Computed values

Compound  Space group  Theory  Remark  Result
La3Mg2Pd6  Im-3m  DFT (r2SCAN)  -  bulk modulus B 73 GPa
Ti4MoSi3  Cmmm  DFT (r2SCAN)  -  formation energy per atom -0.5 eV/atom
Hf6InGa  P4/mmm  DFT (r2SCAN)  -  interband ε2 at 0.5 eV 61; interband ε2 at 0.75 eV 54; interband ε2 at 1 eV 54; interband ε2 at 1.25 eV 43; interband ε2 at 1.5 eV 33; interband ε2 at 2 eV 25
Sn6ON7  R3m  DFT (r2SCAN)  -  difference in %R between polarizations (λ = 633 nm) 7 points; average interband ε2 from 800 to 2500 nm 2.0; spectrally averaged (700–1350 nm) volume-normalised absorption of a small nanosphere in water 14.0 μm² per μm³; spectrally averaged (400–700 nm) volume-normalised absorption of a small nanosphere in water 2.9 μm² per μm³
Zr6Ni2ON  C2/m  DFT (r2SCAN)  -  ρ 7.169 g/cm³; mean nearest-neighbour (NN) spacing 2.353 Å; a 11.01 Å; cell parameter along the b axis 3.323 Å; c-axis length 8.795 Å; lattice parameter β (conventional cell) 90.11 °
NaAu2Sb2  C2/m  r2SCAN+rVV10  -  Vzz(Na) -0.28 ×10²¹ V/m²; ηQ(Na) 0.45; size of the Na NMR quadrupolar coupling CQ 0.700 MHz; highest zero-field quadrupole resonance frequency of the Na nuclei 0.361 MHz; Vzz(Sb) 12.8 ×10²¹ V/m²; ηQ(Sb) 0.52
CaTiF6  Fm-3m  DFT (r2SCAN)  has imaginary modes; without LO-TO splitting  ω_max(Γ) 654 cm⁻¹
K2SrPbBr6  P21/c  r2SCAN+rVV10  -  Vzz(K) -0.99 ×10²¹ V/m²; ηQ(K) 0.72; size of the K NMR quadrupolar coupling CQ 1.44 MHz; highest zero-field quadrupole resonance frequency of the K nuclei 0.780 MHz; Vzz(Sr) 0.76 ×10²¹ V/m²; ηQ(Sr) 0.74